{"compound": "RhAl3", "space_group": "P4/mmm, No. 123", "method": "PET-OMat-S (machine-learned potential)", "unit cell volume [Å³]": 61.15, "number of formula units Z": 1, "volume per atom [Å³]": 15.29}
{"compound": "Sc6Sn2O", "space_group": "Fm-3m, No. 225", "method": "HSE12", "unit cell volume (Z = 4) [Å³]": 714.6}
{"compound": "Y4Ga2O", "space_group": "P21/m, No. 11", "method": "PBEsol", "unit cell volume [Å³]": 329.8, "number of formula units Z": 2}
{"compound": "Ca3Ag2In4", "space_group": "C2/m, No. 12", "method": "r2SCAN", "unit cell volume [Å³]": 459.9, "number of atoms in the cell": 18, "volume per atom [Å³]": 25.55}
{"compound": "CoPTe", "space_group": "Pmn21, No. 31", "method": "r2SCAN", "unit cell volume [Å³]": 102.3, "number of formula units Z": 2}
{"compound": "Ta4VMo", "space_group": "P4/mmm, No. 123", "method": "r2SCAN", "unit cell volume (Z = 1) [Å³]": 101.7}
{"compound": "cadmium monosulfide (CdS)", "space_group": "P63mc, No. 186", "method": "LDA", "unit cell volume [Å³]": 192.6, "number of formula units Z": 4}
{"compound": "MgAl", "space_group": "R-3m, No. 166", "method": "EAM (force field)", "unit cell volume (hexagonal axes) [Å³]": 114.7, "number of formula units Z": 3, "volume per atom [Å³]": 19.12}